crystal; space group; system; theory; lowest zone-centre optic mode frequency (negative when imaginary) [cm^-1]
Ti3Ru2Cu; P4/mmm; -; PET-MAD-S 1.6 (machine-learned potential); 95.32
Sr5Ag; P4/mmm; -; LDA; 41.08
Ag2WTe4; I-42m; -; LDA; 45.30
CaHfPt2Sn; I-4m2; on the lattice of CaTiPt2Sn; PBEsol; 87.99
LiSbSe2; R-3m; -; PBEsol; 61.63
CaLiLuIn; F-43m; -; PBEsol; 99.84
Ni3In; Pm-3m; +2% uniaxial strain along [110], other dimensions held; PBEsol; 121.3
IrAg2Cu3; P2/m; -; r2SCAN; 57.23
ordered Sn0.25Si0.75; P-4m2; under 1 GPa; PET-MAD-S 1.6 (machine-learned potential); 109.3
ordered InSbS1.5Se1.5; R3m; +2% biaxial strain in (0001), no Poisson relaxation; r2SCAN+D3(BJ); 14.85
MgAu8Ga2; C2/m; -; PET-OMat-S (machine-learned potential); 28.66
hexagonal Ni3Sn; -; +1.6% biaxial strain in (0001), no Poisson relaxation; r2SCAN; 94.97